Calculated properties

corundum-type V2O3 in R-3c, +1.6% uniaxial strain along [0001] by PBEsol+DMFT → Sommerfeld coefficient γ 74.55 mJ/(mol K²)
TaFeIrAl in F4̄3m, no. 216 by PBEsol+DMFT → Sommerfeld coefficient γ 39.192 mJ/(mol K²)
MnAl₂ in P4/mmm, no. 123 by PBEsol+DMFT → Sommerfeld coefficient γ 18.921 mJ/(mol K²)
WMoNiAl in F-43m, on the lattice of TaMoNiAl by PBEsol+DMFT → Sommerfeld coefficient γ 9.728 mJ/(mol K²)
TiCu5Sb in P4/mmm by PBEsol+DMFT → Sommerfeld coefficient γ 14.399 mJ/(mol K²)
NbWCo₁₀ in P312, no. 149 by PBEsol+DMFT → Sommerfeld coefficient γ 88.36 mJ/(mol K²)
VPt₂Si₃ in P4̄m2, no. 115 by PBEsol+DMFT → Sommerfeld coefficient γ 35.250 mJ/(mol K²)
PtNi₂Te₃Se₃ in R3, no. 146 by PBEsol+DMFT → Sommerfeld coefficient γ 9.630 mJ/(mol K²)
titanium nitride (TiN), (001) biaxial strain, ε = +1% by PBEsol+DMFT → Sommerfeld coefficient γ 2.382 mJ/(mol K²); vs experiment: unstrained TiN (B1, Fm-3m): Sommerfeld coefficient 3.3 mJ/(mol K²) (low-temperature specific heat)
CoCu₄In in F4̄3m, no. 216, under biaxial strain of +1.6% in the (001) plane, other dimensions fixed by PBEsol+DMFT (remark: doubtful: the result may have an error that comes from the set-up or the analysis) → Sommerfeld coefficient γ 43.302 mJ/(mol K²)
RuCo3Cu in R3m by PBEsol+DMFT → Sommerfeld coefficient γ 39.700 mJ/(mol K²)
HfNbSn (001) surface in I4/mmm, no. 139, 15.2 Å thick film by PBEsol+DMFT → Sommerfeld coefficient γ 2.529 mJ/(mol K²)
ZrNb₂N₃ in R32, no. 155 by PBEsol+DMFT → Sommerfeld coefficient γ 4.902 mJ/(mol K²)
TiAl₅ in Amm2, no. 38 by PBEsol+DMFT → Sommerfeld coefficient γ 10.170 mJ/(mol K²)
niobium monoxide (NbO) in Pm3̄m, no. 221 by PBEsol+DMFT → Sommerfeld coefficient γ 2.628 mJ/(mol K²); vs experiment: Sommerfeld coefficient 2.48 mJ/(mol K²) (ordered defect NaCl)
Ni₃SnN in Pm3̄m, no. 221, (111) biaxial strain, ε = +3% by PBEsol+DMFT → Sommerfeld coefficient γ 11.070 mJ/(mol K²)
D019 Ti₃In in P6₃/mmc, no. 194 by PBEsol+DMFT → Sommerfeld coefficient γ 12.044 mJ/(mol K²)
ZrNb₂VN₄ in Imm2, no. 44 by PBEsol+DMFT → Sommerfeld coefficient γ 11.648 mJ/(mol K²)
LaNbPO (100) surface in P4/nmm, no. 129, 8.0 Å thick film by PBEsol+DMFT → Sommerfeld coefficient γ 11.320 mJ/(mol K²)
Ti₄GeC₂Bi in P6̄m2, no. 187 by PBEsol+DMFT → Sommerfeld coefficient γ 10.872 mJ/(mol K²)
Hf2CrMn in Fm-3m, -3% uniaxial strain along [111] by PBEsol+DMFT → Sommerfeld coefficient γ 43.20 mJ/(mol K²)
TaFe₂Ni₂Zn in P4̄m2, no. 115, (2,2) superlattice by PBEsol+DMFT → Sommerfeld coefficient γ 27.534 mJ/(mol K²)
Ti₃S₅Te in P31m, no. 157 by PBEsol+DMFT → Sommerfeld coefficient γ 3.015 mJ/(mol K²)
Zr2IrCo in P4/mmm by PBEsol+DMFT → Sommerfeld coefficient γ 20.496 mJ/(mol K²)